Q: What does r²SCAN give for Cs₃Sb₂(NO₃)₃F₆ (space group #15)?
A: The C44 is 8.0 GPa, the C55 is 6.1 GPa, the C66 is 4.6 GPa, the C15 is -2.8 GPa, the C25 is 0.5 GPa and the C35 is -0.1 GPa.